DFT results

With r2SCAN+rVV10, we obtain for NbPo2 (P63/mmc) (remark: the magnetic order is undecided) a total spin moment of 0.00 μB/formula unit. Calculations on YV2Co10 (Immm, #71) with r2SCAN yield a total spin moment of 14.91 μB/formula unit. Calculations on CsHf3B9 (P6/mmm, #191) with r2SCAN yield a total spin moment of 0.00 μB/formula unit. Calculations on HfTe (P4/nmm, #129) with r2SCAN+D4 yield a total spin moment of 0.00 μB/formula unit. With HSEsol, we obtain for RbNb2PSe10 (Pc, #7) a total spin moment of 0.00 μB/formula unit. With r2SCAN, we obtain for SrZnF4 (Cmc2_1, #36) a total spin moment of 0.00 μB/formula unit. Calculations on LiCr2F6 (P4_2nm, #102) with r2SCAN+U yield a total spin moment of 0.00 μB/formula unit. With r2SCAN+rVV10, we obtain for Cs2Ag3TlP2 (R3m, #160) a total spin moment of 0.00 μB/formula unit. With r2SCAN, we obtain for Hf5GaSn3 (P63/mcm) a total spin moment of 0.00 μB/formula unit. With r2SCAN, we obtain for HfTi2CN2 (P3m1) a total spin moment of 0.00 μB/formula unit. With HISS, we obtain for Co15AgSn4 (P4/mmm, #123) (remark: another spin order may be lower) a total spin moment of 28.81 μB/formula unit. Calculations on NbCoAs (Pnma) with r2SCAN+rVV10 yield a total spin moment of 0.8 μB/formula unit. With r2SCAN, we obtain for FePt2Zn (P4/mmm, #123) a total spin moment of 3.7 μB/formula unit. Calculations on MgCoMnAlO6 (R-3, #148) with r2SCAN yield a total spin moment of 0.00 μB/formula unit. Calculations on Y4HgTe3 (Cmmm) with r2SCAN+rVV10 yield a total spin moment of 0.00 μB/formula unit. Calculations on Co2Zn3 (I4/mmm, #139) with optB86b-vdW (remark: the magnetic order is undecided) yield a total spin moment of 0.00 μB/formula unit. With r2SCAN, we obtain for CuIr2O5 (P63/mmc) (remark: the magnetic order is undecided) a total spin moment of 2.36 μB/formula unit. With PBEsol+U, we obtain for CsCl-type NiO (remark: not the ground state) a total spin moment of 2.0 μB/formula unit. Calculations on FeIn2Se4 (I-4, #82) with r2SCAN+rVV10 yield a total spin moment of 0.00 μB/formula unit. Calculations on Ba4Zr27InPb4 (Cmm2, #35) with r2SCAN (remark: the magnetic order is undecided) yield a total spin moment of 1.67 μB/formula unit. Calculations on VO(OH)2 (C2/c, #15) with r2SCAN yield a total spin moment of 0.00 μB/formula unit. With PBE, we obtain for LaFeIn4 (Pmma, #51) a total spin moment of 0.00 μB/formula unit. Calculations on Cu2ZnNiO4 (P2/c, #13) with r2SCAN+U yield a total spin moment of 0.00 μB/formula unit. With PBEsol, we obtain for Rh2Au3 (I4/mmm, #139) (remark: doubtful: two programs disagree under PBEsol; another spin order may be lower) a total spin moment of 1.08 μB/formula unit. Calculations on Rb2CeAg2Te4 (C2/m, #12) with r2SCAN+rVV10 yield a total spin moment of 0.00 μB/formula unit. Calculations on Mn2FeCoNi2 (P3m1, #156) with PBEsol (remark: another spin order may be lower) yield a total spin moment of 11.61 μB/formula unit. Calculations on Cs4SnGeSi2 (C2/c, #15) with r2SCAN+rVV10 yield a total spin moment of 0.00 μB/formula unit. With PBEsol, we obtain for CoPd2Al3 (P4/mmm, #123) a total spin moment of 0.38 μB/formula unit. With r2SCAN, we obtain for Mn2CuHg (Fm-3m, #225) a total spin moment of 0.00 μB/formula unit. Calculations on Ba2CrNbO6 (P6_3/mmc, #194) with r2SCAN yield a total spin moment of 0.00 μB/formula unit. With PBEsol, we obtain for Fe2Ni2N (Cmmm) (remark: another spin order may be lower) a total spin moment of 4.86 μB/formula unit. With PBEsol, we obtain for Li2MnSiO4 (Fmm2, #42) a total spin moment of 0.00 μB/formula unit.